First-principles data

Ca2AlSi2 (Cmcm)
functional: r2SCAN meta-GGA
cell volume V (20 atoms): 461.4 Å³

indium (#166)
functional: PET-OMat-S (machine-learned potential)
remark: doubtful
cell volume V (hexagonal axes): 82.59 Å³
number of atoms in the cell: 3

Pt2Ni3Al5 (P4/mmm)
functional: SevenNet-0 (machine-learned potential)
cell volume V (10 atoms): 131.0 Å³

MgYRh$_2$Si$_2$ (#164)
functional: r2SCAN meta-GGA
cell volume V: 100.6 Å³
number of formula units Z: 1

Mg$_2$Ni$_2$B$_3$C$_2$ (#139)
functional: DFT (PBE)
cell volume V: 189.9 Å³
number of formula units Z: 2

PdCoOS (#160)
functional: DFT (PBEsol)
cell volume V (hexagonal axes, 12 atoms): 150.3 Å³

TaPtTl (#216)
functional: r2SCAN meta-GGA
cell volume V: 247.6 Å³
number of atoms in the cell: 12
volume per atom: 20.63 Å³

CdAlSbS (R3m)
functional: r2SCAN meta-GGA
cell volume V (hexagonal axes, Z = 3): 328.0 Å³
volume per atom: 27.33 Å³

A15 Nb3Al (Pm-3n)
functional: PET-OMat-S (machine-learned potential)
cell volume V (Z = 2): 141.7 Å³

TaAl (#166)
functional: MACE-MPA-0 (machine-learned potential)
cell volume V (hexagonal axes): 103.0 Å³
number of atoms in the cell: 6
volume per atom: 17.16 Å³

Zn$_3$MoN$_4$ (#31)
functional: r2SCAN meta-GGA
cell volume V (16 atoms): 194.3 Å³
volume per atom: 12.14 Å³

Cs2RbSbF6 (Fm-3m)
functional: PET-OMAD-S (machine-learned potential)
cell volume V: 906.1 Å³
number of formula units Z: 4

R-niobium pentoxide
functional: AM05
cell volume V (14 atoms): 194.8 Å³

Ti$_3$Ag$_5$ (#38)
functional: DFT (PBEsol)
cell volume V: 264.7 Å³
number of atoms in the cell: 16

CaMgYTaO$_6$ (#216)
functional: r2SCAN meta-GGA
cell volume V (Z = 4): 478.4 Å³

Cs3CoI5 (P-43m)
functional: DFT (PBE)
cell volume V: 529.0 Å³
number of atoms in the cell: 9
volume per atom: 58.78 Å³

KLuTe4 (P4/nbm)
functional: DFT (PBEsol)
cell volume V (Z = 2): 387.2 Å³

Ba$_2$Cu$_2$Cd$_2$S$_5$ (#12)
functional: HSE06 hybrid DFT
cell volume V: 514.6 Å³
number of atoms in the cell: 22

Sr26CaO27 (Fm-3m)
functional: r²SCAN0
cell volume V: 3635 Å³
number of atoms in the cell: 216

MoFeCuZn (#99)
functional: PET-OMat-S (machine-learned potential)
cell volume V (4 atoms): 53.38 Å³

rubidium iron molybdate (#164)
functional: HSEsol
cell volume V: 206.6 Å³
number of atoms in the cell: 12

Au6Zn2Ge (C2/m)
functional: r2SCAN meta-GGA
cell volume V: 308.0 Å³
number of formula units Z: 2

Ga$_4$P$_3$As (#38)
functional: DFT (PBE)
cell volume V (16 atoms): 344.4 Å³

C$_7$Si$_5$ (#6)
functional: r2SCAN meta-GGA
cell volume V (Z = 1): 112.5 Å³